Simulation summary

formula & case & theory & result \\
\hline
R-3c AlF3(10-14) on Pm-3m PbTiO3(110) & - & r2SCAN+rVV10 with HSE06 band edges & valence offset (film less substrate) -3.83 eV; conduction offset (film less substrate) 4.21 eV \\
hexagonal LaBr3 & neutral Br vacancy, 24-atom cell, Br-rich & SevenNet-l3i5 (machine-learned potential) & formation energy 2.4 eV \\